Task: estimate the PET-OMat-S (machine-learned potential) result for MgZnSe2 in Cm, no. 8.
Answer: unit cell volume 404.3 Å³, number of formula units Z 4 and volume per atom 25.27 Å³

Q: What does PET-OMAD-S (machine-learned potential) give for Li4ClF3 in Pm-3m, no. 221?
A: The unit cell volume is 84.64 Å³ and the number of atoms in the cell is 8.

Task: estimate the hybrid DFT (HSE06) result for SnGeO3 in R-3, no. 148.
Answer: unit cell volume (hexagonal axes, Z = 6) 486.9 Å³

Q: What does SCAN+rVV10 give for half-Heusler TiPtGe?
A: The unit cell volume (12 atoms) is 204.8 Å³.

Q: What does DFT (r2SCAN) give for Sr6La3Ga2GeV6O27 in P-31m, no. 162?
A: The unit cell volume is 516.6 Å³ and the number of atoms in the cell is 45.

Task: estimate the DFT (r2SCAN) result for Ba2Ni2I in R-3m, no. 166.
Answer: unit cell volume (hexagonal axes) 455.6 Å³ and number of formula units Z 3

Q: What does PET-OMat-S (machine-learned potential) give for HfTiGe2Si2 in F222, no. 22?
A: The unit cell volume (24 atoms) is 388.3 Å³.

Task: estimate the PET-MAD-S 1.6 (machine-learned potential) result for Y5InN6 in C2/m, no. 12.
Answer: unit cell volume 346.3 Å³ and number of atoms in the cell 24